With DFT (r2SCAN), we obtain for tetragonal CaCuRhF6 (P42nm, no. 102) a single-crystal elastic constant C11 of 95.1 GPa, a single-crystal elastic constant C12 of 79.3 GPa, a single-crystal elastic constant C13 of 76.7 GPa, a single-crystal elastic constant C33 of 143 GPa, a single-crystal elastic constant C44 of 15.3 GPa and a single-crystal elastic constant C66 of 50.8 GPa.
With r2SCAN+U, we obtain for Sr4LaTi5O15 (C2/m) a single-crystal elastic constant C44 of 117 GPa, a single-crystal elastic constant C55 of 114 GPa, a single-crystal elastic constant C66 of 113 GPa, a single-crystal elastic constant C15 of -2.8 GPa, a single-crystal elastic constant C25 of 0.0 GPa and a single-crystal elastic constant C35 of 0.4 GPa.
Calculations on Ca4MgSn3 (I4/mcm) with DFT (r2SCAN) yield a single-crystal elastic constant C11 of 71.4 GPa, a single-crystal elastic constant C12 of 33.4 GPa, a single-crystal elastic constant C13 of 22.5 GPa, a single-crystal elastic constant C33 of 59.8 GPa, a single-crystal elastic constant C44 of 14.2 GPa and a single-crystal elastic constant C66 of 31.8 GPa.
Calculations on talc-1A (Mg3Si4O10(OH)2) with r2SCAN+rVV10 yield a single-crystal elastic constant C24 of -4.9 GPa, a single-crystal elastic constant C25 of 2.3 GPa, a single-crystal elastic constant C26 of 0.8 GPa, a single-crystal elastic constant C34 of -2.1 GPa, a single-crystal elastic constant C35 of 1.4 GPa and a single-crystal elastic constant C36 of -5.7 GPa.